Simulation summary

With PET-MAD-S 1.6 (machine-learned potential), we obtain for Ag2CdI4 (P-42m) a unit-cell volume of 267.0 Å³, a number of atoms in the cell of 7 and a volume per atom of 38.15 Å³.
Calculations on ordered Hg0.5Zn0.5S0.5Se0.5 (R3m) with Stillinger-Weber (force field) yield a unit-cell volume (hexagonal axes, 12 atoms) of 288.1 Å³.
With PBE, we obtain for δ2-MoN a unit-cell volume of 40.09 Å³ and a number of formula units Z of 2.
With r²SCAN+U, we obtain for NiTiO3 (Imm2) a unit-cell volume of 105.8 Å³ and a number of formula units Z of 2.